Simulation summary

* ordered In₀.₈Al₀.₂Sb (Imm2): DFT (PBEsol) unit-cell volume (20 atoms) 669.0 Å³, volume per atom 33.45 Å³
* As4 B3 In3 Sb2 (P3m1): PET-OMat-S (machine-learned potential) volume of the conventional unit cell (Z = 1) 272.4 Å³